First-principles data

compound & space group & system & functional & remark & result \\
\hline
FeAgAl$_{2}$ & #123 & - & DFT (r2SCAN) & The state that began with all its spins parallel has lost its moments, and lies 92 meV per spin above this order in r2SCAN, which is far less than parallel spins do in the model. So its spins don't follow the model, and none of these values can be relied on & mean spins with what they induce (Fe) 1.24 μB \\
CsEuZnO3 & Cmcm & - & DFT (r2SCAN) & - & nearest neighbours (Zn–O) 1.91 Å; nearest neighbours (Eu–O) 2.33 Å; nearest neighbours (Cs–O) 3.16 Å \\
Na$_{2}$AgF$_{3}$ & #164 & - & DFT (r2SCAN) & - & formation energy -2.4 eV per atom \\
cubic AlAs (100) deposited on cubic BaTe (100) & - & - & r2SCAN+rVV10 & - & work of separation 0.62 J/m²; shortest distance across 2.69 Å; interface dipole 1.63 eV \\
InAl$_{2}$Sb$_{3}$ & #44 & +2.25% shear, axes [010] and [100] & DFT (r2SCAN) & - & lowest optical phonon at the zone centre (negative if imaginary) 52.66 cm⁻¹ \\
Ca2As3 & P2/c & - & r2SCAN shifted to the HSE06 gap & - & refractive index at long wavelengths 3.73; electronic permittivity 13.9; refractive index at 589 nm 3.78; birefringence at long wavelengths 0.338; birefringence at 589 nm 0.566; onset of direct absorption at 1 per μm 1.06 eV \\
Y$_{3}$AlO & #221 & - & DFT (r2SCAN) & - & volume 21 Å³ per atom \\
YRh on 4H-SiC(0001) & - & - & DFT (r2SCAN) & - & interface energy 1.34 J/m² \\
Sc$_{12}$Co$_{6}$In & #204 & - & DFT (r2SCAN) & - & volume 19 Å³ per atom \\
Y6AlSb2 & P-62m & - & r2SCAN+rVV10 & - & net spin moment (with spin-orbit coupling) 5.92 μB per formula unit \\
Er$_{5}$NiPb$_{3}$ & #193 & - & DFT (r2SCAN) & - & colour CIELAB (L*) 74; colour CIELAB (a*) 5; colour CIELAB (b*) -4; colour CIELAB (C*) 6 \\
trigonal Ta$_{2}$N (11$\bar{2}$$\bar{1}$) deposited on tetragonal SnO$_{2}$ (101) & - & - & r2SCAN+rVV10 & this method failed a lab check: work of separation & work of separation 4.50 J/m² \\
BiRhTiO6 & P312 & - & DFT (r2SCAN) & - & mean on site force constant (Bi) 224 N/m; mean on site force constant (Rh) 512 N/m; mean on site force constant (Ti) 195 N/m; mean on site force constant (O) 180 N/m \\
MoS1.485Te0.515 & R3m & random alloy & r2SCAN+rVV10 & - & volume 21 Å³ per atom \\
(010)-oriented Ba$_{2}$SrTi$_{3}$O$_{9}$ surface & #35 & terminated by half a plane of O over BaTiO, 2 O and SrTiO & DFT (r2SCAN) & - & outer atoms move out from slab middle (O) -0.28 Å \\
Ag$_{2}$BeSnTe$_{4}$ & #121 & - & r2SCAN+rVV10 & - & rms displacement at 298 K (Te, c) 0.119 Å; rms displacement at 298 K (Te, perpendicular to c) 0.131 Å \\